{"formula": "Hf₂VIn", "sg": "P4/mmm", "case": "biaxially strained by +1% in the (001) plane", "xc": "MACE-MPA-0 (machine-learned potential)", "strain energy [meV per atom]": 1.760, "average in-plane normal stress (+ tensile, − compressive) [GPa]": 1.408}
{"formula": "Fm3̄m CrN(100) covered by P4/mmm TiAl(001)", "xc": "r2SCAN+rVV10", "remark": "this method failed a lab check: work of separation", "W_sep [J m-2]": 3.76}
{"formula": "Zn₃BeSe₄", "sg": "P4̄3m", "xc": "r2SCAN", "vib. free energy (50 K) [meV per atom]": 35, "vib. free energy (100 K) [meV per atom]": 31, "vib. free energy (200 K) [meV per atom]": 13, "vib. free energy (298 K) [meV per atom]": -16, "vib. free energy (600 K) [meV per atom]": -146, "vib. free energy (1000 K) [meV per atom]": -377}
{"formula": "SrCa₂Pd₂Pt₇", "sg": "R3̄m", "xc": "r2SCAN", "ε′(633 nm)": -9.7, "imaginary part of the dielectric constant at a wavelength of 633 nm": 25}
{"formula": "VNi₃/ZnO(0001̄) metal-semiconductor junction", "xc": "r2SCAN with HSE06 band edges", "remark": "this method failed its lab check", "n-type Schottky barrier [eV]": 0.42, "p-type Schottky barrier [eV]": 2.08}
{"formula": "Mn2CoSnC", "sg": "C2/m", "xc": "r2SCAN", "Fermi-level density of states g(E_F) in the presence of SOC [per eV per atom]": 0.45}
{"formula": "Sr₂PdPt₃As₄", "sg": "P4̄m2", "xc": "r2SCAN", "absorption cross section per particle volume (C_abs/V) for a small sphere immersed in water, 400 to 700 nm [μm²/μm³]": 26, "absorption cross section per particle volume (C_abs/V) for a small sphere immersed in water, 700 to 1350 nm [μm²/μm³]": 5.9}
{"formula": "MgGeTe₂", "sg": "P6₃mc", "xc": "LDA", "softest optical mode frequency at q = 0 (negative if unstable) [cm^-1]": 15.30}
{"formula": "Au8Zn3Ga2", "sg": "Cmmm", "xc": "r2SCAN", "mean Au Bader volume [Å3]": 21.8, "mean Zn Bader volume [Å3]": 11.2, "mean Ga Bader volume [Å3]": 11.9}
{"formula": "B-type pentoxide-type Ta₂O₅(100) covered by Ni(001)", "xc": "r2SCAN+rVV10", "remark": "this method failed a lab check: a work of adhesion's change between two substrates", "W_sep [J m-2]": 1.43, "work of adhesion W_ad (at most 2γ_metal) [J m-2]": 1.43, "contact angle [°]": 121}
{"formula": "Ta₂W₂MoN₅", "sg": "P3m1", "case": "uniaxially strained by +0.8% along [0001]", "xc": "PBEsol+DMFT", "largest persistent d-electron local moment in the paramagnet [μ_B]": 0.135, "maximum equal-time d-shell moment [μ_B]": 1.706, "QP mass enhancement": 1.047}
{"formula": "LiNd2HO3", "sg": "Immm", "xc": "r2SCAN", "11 component of the elastic stiffness tensor in Voigt notation [GPa]": 305, "12 component of the elastic stiffness tensor in Voigt notation [GPa]": 46.8, "13 component of the elastic stiffness tensor in Voigt notation [GPa]": 89.3, "22 component of the elastic stiffness tensor in Voigt notation [GPa]": 278, "23 component of the elastic stiffness tensor in Voigt notation [GPa]": 84.3, "33 component of the elastic stiffness tensor in Voigt notation [GPa]": 294}